Calculated properties

Compound & Space group & Case & Method & Remark & Result \\
\hline
LiGaSe2 & Pna21 & - & r²SCAN shifted to the HSE06 gap & - & refractive index in the long-wavelength limit 2.31; ion-clamped dielectric constant 5.34; index of refraction n for 589 nm light 2.44; Δn (long-wavelength limit) 0.019; optical anisotropy Δn (589 nm) 0.029; Abbe value 13 \\
ordered Ba₀.₂₅Ca₀.₇₅Se & P6₃/mmc & - & r²SCAN+rVV10 & - & electron DOS effective mass 1.3 m_e; Nc at 300 K 3.7e+19 cm⁻³; spacing of the two lowest CBs 0.00 eV; hole effective mass mh* 0.54 m_e; valence-band density-of-states effective mass 0.63 m_e; effective DOS Nv (T = 300 K) 1.3e+19 cm⁻³ \\
H1 Sc1 Sn1 & Pnma & - & r2SCAN & - & V/N 17 Å^3/atom \\
Al1 Si1 Sr2 & Amm2 & - & r2SCAN & - & average net Bader charge per Sr atom 1.30 e; average net Bader charge per Al atom -0.28 e; average net Bader charge per Si atom -2.33 e \\
Se6 Sn5 Sr1 & C2/m & - & HSE06 & - & computed energy gap 0.4 eV \\
orthorhombic CsAgCl₂ & - & - & r²SCAN+rVV10 & - & electron DOS effective mass 0.41 m_e; Nc at 300 K 6.6e+18 cm⁻³; spacing of the two lowest CBs 1.13 eV; hole effective mass mh* 1.5 m_e; valence-band density-of-states effective mass 5.6 m_e; effective DOS Nv (T = 300 K) 3.4e+20 cm⁻³ \\
rutile SnO2 & P42/mnm & Ga on Sn's site next to Ta on Sn's site & HSE06 & - & pair binding energy for Fermi level at the valence band maximum (isolated defects minus complex) -0.16 eV; pair binding energy for Fermi level in the middle of the gap (isolated defects minus complex) 0.55 eV; pair binding energy for Fermi level at the conduction band minimum (isolated defects minus complex) 0.55 eV; pair binding energy for neutral pair from neutral constituents (isolated defects minus complex) 2.70 eV \\
O5 Ta1 W1 & C2/c & - & r²SCAN+U shifted to the HSE06 gap & - & refractive index nc at 589 nm 2.38; refractive index at 589 nm for light polarized along b 2.52; RI (589 nm, ⊥ bc plane) 2.94 \\
ordered Rb₂AuSb₀.₅P₀.₅ & Amm2 & - & r²SCAN+rVV10 & - & electron effective mass 0.42 m_e \\
MoPt3Zn2 & P4/mmm & - & r2SCAN & - & spectral width of the indefinite-permittivity range 0.00 eV; absorptive part ε2 of the interband dielectric function averaged from 800 to 2500 nm 36 \\
In1 O4 W1 & Cmmm & - & r²SCAN+U (on a learned potential's structures, which DFT didn't relax again where its forces were small, with any size correction from that potential's own relaxations) & - & Em (H_i, 3D) 1.26 eV \\
ZrNi4P2 & P42/mnm & - & r2SCAN & - & unscreened Drude plasma frequency ħω_p 3.31 eV; lowest bare plasma energy over all polarisations 3.17 eV; plasmonic quality factor −ε1/ε2 at 633 nm 0.04; solar absorptance αs (opaque) 44 %; visible light transmittance of a 10 nm film 34 %; absorptive part ε2 of the interband dielectric function averaged from 800 to 2500 nm 40 \\
C5 Co3 Sr4 & P1̄ & - & r2SCAN & - & energy above the ground-state hull 57 meV per atom; cohesive energy per atom 5.02 eV atom⁻¹; ρ 4.52 g cm⁻³ \\
Bi1 O4 V1 & C2 & - & r2SCAN & signs depend on the cell's orientation & electro-optic tensor element r43 10.1 pm/V; electro-optic tensor element r41 6.55 pm/V; electro-optic tensor element r22 4.24 pm/V; electro-optic tensor element r32 3.84 pm/V; electro-optic tensor element r52 1.05 pm/V; electro-optic tensor element r12 0.83 pm/V \\
ordered CaTe₀.₅S₀.₅ & P6₃/mmc & - & r²SCAN+rVV10 & - & average Bader volume of Ca 14.0 Å^3; average Bader volume of Te 45.5 Å^3; average Bader volume of S 35.4 Å^3 \\
B2 O4 V1 & Cc & - & r²SCAN+U & - & net spin moment 0.0 Bohr magnetons per atom \\
wolframite-type InNbO₄ & - & point defect Mg_In & DD-RSH-CAM & - & zero-phonon line energy E_ZPL for capture of an electron by the defect with charge 0 4.04 eV; dFC (electron capture, initial charge state 0) 1.69 eV; average phonon energy for electron capture in charge state 0 54 meV; lower bound to the Huang-Rhys S factor for electron capture at a centre in charge state 0 31.2; classical electron capture barrier ΔEb (initial charge 0) 0.82 eV; photoluminescence peak energy for radiative recombination of a conduction-band electron with the defect in charge state 0 2.35 eV \\
Ir1 Mg2 O6 Rh1 & R3 & - & r2SCAN & - & Rh 4d partial density of states at the Fermi level per eV per Rh atom 0.51; Ir 5d partial density of states at the Fermi level per eV per Ir atom 1.15; O 2p partial density of states at the Fermi level per eV per O atom 0.18 \\
Au1 Ga2 Hf2 & P4/mbm & - & r2SCAN & - & average net Bader charge per Hf atom 1.43 e; average net Bader charge per Au atom -1.46 e; average net Bader charge per Ga atom -0.70 e \\
Ba4 O3 & P4̄3m & point defect Cl_O, in the growth that favours it most & r²SCAN+rVV10 with HSE06 band edges & - & ΔEf(q = -3) with the Fermi energy at the VBM 2.71 eV \\
Ce1 Mn1 N1 O1 & Pmc2₁ & - & r2SCAN & - & O 2p PDOS per atom integrated over occupied states 4.9; oxygen 2p band centre (filled states only, valence band top at zero) -5.52 eV; N 2p PDOS per atom integrated over occupied states 4.2; nitrogen 2p band centre (filled states only, valence band top at zero) -3.80 eV \\
Pb7O4(BO3)Br3 & C2/c & - & HSEsol & - & computed energy gap 2.7 eV \\
Ag2 O6 Sn1 Te1 & C2/m & - & r2SCAN & - & Ag 4d PDOS per atom integrated over occupied states 9.9; silver 4d band centre (filled states only, valence band top at zero) -1.25 eV; Sn 5s PDOS per atom integrated over occupied states 0.6; tin 5s band centre (filled states only, valence band top at zero) -7.95 eV; Sn 5p PDOS per atom integrated over occupied states 0.9; tin 5p band centre (filled states only, valence band top at zero) -5.68 eV \\
CuPtSe3 & C2/m & - & r2SCAN & - & imaginary part of the interband dielectric function at 3 eV 14; imaginary part of the interband dielectric function at 5 eV 4.5 \\
InAl3Sb4 & Cm & - & AM05 & doubtful: it includes the strain energy of another functional's geometry & heat of formation -0.1 eV atom⁻¹ \\
Ge2 Ir1 Pt1 Sr1 & P4/nmm & - & r2SCAN & - & average net Bader charge per Sr atom 1.42 e; average net Bader charge per Ir atom -0.82 e; average net Bader charge per Pt atom -1.24 e; average net Bader charge per Ge atom 0.32 e \\
Hf2 Pt1 S8 Zr1 & C2/m & - & HSE06 & - & ρ 5.571 g cm⁻³; mean nearest-neighbour distance 2.474 Å; lattice parameter a 12.23 Å; length of lattice vector b 7.333 Å; c 7.130 Å; β (conventional cell) 123.0 deg \\
hexagonal ScB₂(0001)/orthorhombic ScAlN₂(010) [wurtzite (10-10)] interface & - & - & r²SCAN+rVV10 with HSE06 band edges & this method failed a lab check: a barrier's change between two metals on one substrate & n-type Schottky barrier height 1.87 eV; p-type Schottky barrier height 2.34 eV \\
Se4 Sn1 Tl2 Zn1 & I4̄2m & - & HSE06 & - & heat of formation -0.5 eV atom⁻¹ \\
Ni1 O4 W1 & P2/c & W 4f7/2 photoelectron line & HSE06 & - & core-level binding energy referenced to the VBM 32.53 eV \\
Cu1 Li1 S3 Th1 & Cmcm & - & r2SCAN & - & energy above the ground-state hull 70 meV per atom; cohesive energy per atom 4.92 eV atom⁻¹; ρ 5.17 g cm⁻³; formation energy per atom including spin-orbit coupling -1.539 eV atom⁻¹ \\
Mo1 O3 & P6₃ & - & r2SCAN & - & ab-plane hole mass 8.0 m_e; mh* along c 2.2 m_e \\